Calculated properties

* InRh₃Dy₂ (space group No. 164): DFT (r2SCAN) cell volume V 221.0 Å³, number of atoms in the cell 12, volume per atom 18.42 Å³
* Al₂Sc₂YN₅ (space group No. 8): DFT (PBE) cell volume V 222.0 Å³, number of atoms in the cell 20